tetragonal Ba$_{2}$ZnAl$_{4}$Si$_{3}$ in P$\bar{4}$m2, no. 115 by r2SCAN meta-GGA -> density of states at the Fermi level 0.25 per eV per atom
Ba6InI5 in C2/m by r²SCAN+rVV10 -> density of states at the Fermi level 0.42 per eV per atom
triclinic MgAu$_{8}$Ga$_{2}$ in P$\bar{1}$, no. 2 by r2SCAN meta-GGA -> density of states at the Fermi level 0.22 per eV per atom
Ta5V5Ge6 in Amm2 by r2SCAN meta-GGA -> density of states at the Fermi level 0.49 per eV per atom
tetragonal TaV$_{2}$W$_{3}$ in P4/mmm, no. 123 by r2SCAN meta-GGA -> density of states at the Fermi level 0.81 per eV per atom
tetragonal Hf$_{2}$Fe$_{5}$SiB$_{2}$ in P4/mbm, no. 127 by r2SCAN meta-GGA -> density of states at the Fermi level 0.42 per eV per atom
La3Rh3Bi4 in I-43d by r²SCAN+rVV10 -> density of states at the Fermi level 0.73 per eV per atom
orthorhombic BaMgAl in Pnma, no. 62 by r2SCAN meta-GGA -> density of states at the Fermi level 0.99 per eV per atom
trigonal YBiRuO$_{6}$ in P$\bar{3}$1c, no. 163 by r2SCAN meta-GGA -> density of states at the Fermi level 0.23 per eV per atom
Ca2CuAu4Al3 in P-4m2 by r2SCAN meta-GGA -> density of states at the Fermi level 0.44 per eV per atom
Fe5Rh2Pt in I4/mmm by r2SCAN meta-GGA -> density of states at the Fermi level 0.75 per eV per atom
orthorhombic BaPtSb$_{2}$ in Cmcm, no. 63 by r²SCAN+rVV10 -> density of states at the Fermi level 0.32 per eV per atom
TlHg3Se2 in C2/m by r²SCAN+rVV10 -> density of states at the Fermi level 0.003 per eV per atom
tetragonal Y$_{4}$NS$_{3}$ in I4/mmm, no. 139 by r2SCAN meta-GGA -> density of states at the Fermi level 0.34 per eV per atom
monoclinic Ti$_{6}$TaPt$_{5}$ in P2/m, no. 10 by r2SCAN meta-GGA -> density of states at the Fermi level 0.63 per eV per atom
tetragonal Cr$_{2}$Pt$_{9}$Zn in P4/mmm, no. 123 by r2SCAN meta-GGA -> density of states at the Fermi level 0.95 per eV per atom
monoclinic SrPd$_{3}$Ga$_{9}$ in C2/m, no. 12 by r2SCAN meta-GGA -> density of states at the Fermi level 0.27 per eV per atom
ScRu2Ga in Fm-3m by r2SCAN meta-GGA -> density of states at the Fermi level 1.13 per eV per atom
rock-salt SnSe in Fm-3m by r²SCAN+rVV10 -> density of states at the Fermi level 0.013 per eV per atom
tetragonal ScIr$_{2}$Ga in P4/mmm, no. 123 by r2SCAN meta-GGA -> density of states at the Fermi level 0.34 per eV per atom
monoclinic ZrV$_{2}$Ni$_{4}$As$_{4}$ in Pm, no. 6 by r2SCAN meta-GGA -> density of states at the Fermi level 0.37 per eV per atom
orthorhombic LaPd$_{6}$Au$_{6}$ in Immm, no. 71 by r2SCAN meta-GGA -> density of states at the Fermi level 0.44 per eV per atom
cubic SnAs$_{2}$ in Pa$\bar{3}$, no. 205 by r²SCAN+rVV10 -> density of states at the Fermi level 0.28 per eV per atom
V5S6 in P-31c by r2SCAN meta-GGA -> density of states at the Fermi level 0.20 per eV per atom